First-principles data

Formula & Space group & Functional & Total magnetic moment [μB/formula unit] \\
\hline
orthorhombic NbNiPt & Pma2 & DFT (LDA) & 0.00 \\